Compound & Space group & System & Functional & Remark & Result \\
\hline
(103)-oriented Sr$_3$Sc$_2$O$_6$ surface & I4/mmm & top layer Sr, then 2 O, from the bulk band edges & r²SCAN & - & surface electron affinity 0.44 eV \\
V3Ga & P4/mmm & - & r²SCAN & - & absorption of a small sphere in water (400 to 700 nm) 11 μm²/μm³; absorption of a small sphere in water (700 to 1350 nm) 3.5 μm²/μm³ \\
GdHTe & P$\bar{6}$m2 & - & HSE06 & - & calculated least direct gap 2.36 eV; calculated band gap with spin-orbit coupling 2.25 eV \\
Lu$_3$BC$_3$ & Cmcm & - & r²SCAN & - & formation energy -0.64 eV per atom \\
YSc3Ga4 & P4/mmm & - & r²SCAN & - & plasma frequency 3.93 eV; rms Fermi velocity 5.39 ×10⁵ m/s; resistivity times mean free path 19.3 ×10⁻¹⁶ Ω m²; lowest plasma frequency 3.78 eV; highest plasma frequency 4.00 eV; resistivity times mean free path along best axis 19.2 ×10⁻¹⁶ Ω m² \\
In2AlSb3 & P3m1 & on the lattice of In2GaSb3 & PET-MAD-S 1.6+D3(BJ) (machine-learned potential) & - & lowest optical phonon at the zone centre (negative if imaginary) 23.97 cm⁻¹ \\
scheelite-type CaWO$_4$ (001) with a bct In (110) overlayer, coincidence cell 2 & - & - & r2SCAN+rVV10 with HSE06 band edges & this method failed a lab check: a barrier's change between two metals on one substrate & electron barrier 0.797 eV; hole barrier 4.78 eV \\
Ni$_4$Ir$_2$GaSi & P$\bar{4}$m2 & - & r²SCAN & - & site moments (Ir) 0.28 μB \\
Er$_2$Ni$_2$Sn & Immm & - & SevenNet-l3i5 (machine-learned potential) & not the ground state & volume 19.5 Å³ per atom \\
SrCaN & R3m & - & r2SCAN+rVV10 & - & mean Bader basin volume (Sr) 27.8 Å³; mean Bader basin volume (Ca) 28.9 Å³; mean Bader basin volume (N) 22.3 Å³ \\
CuTiF$_6$ & P$\bar{1}$ & - & HSE06 & - & sizes of the largest moments within atomic spheres (Cu) 0.85 μB \\
InAlAs$_2$ (110) covered by Nb$_6$C$_5$ & - & - & r2SCAN with HSE06 band edges & this method failed its lab check & electron barrier 0.56 eV; hole barrier 0.80 eV \\